Calculated properties

r2SCAN gives La3Y13O24 (C2, #5) a Froehlich coupling parameter of the electron polaron of 2.12, a polaron binding energy for electrons of 154 meV, a conduction-band polaron mass of 0.97 m0, a hole Fröhlich parameter αh of 5.57 and an effective LO phonon energy ħω_LO of 71 meV.
r2SCAN+rVV10 and r2SCAN gives 3R-MoSeS a Froehlich coupling parameter of the electron polaron of 0.023, a polaron binding energy for electrons of 0.78 meV, a conduction-band polaron mass of 0.65 m0, a hole Fröhlich parameter αh of 0.025, a hole polaron binding energy of 0.88 meV and a m* (hole polaron) of 0.82 m0.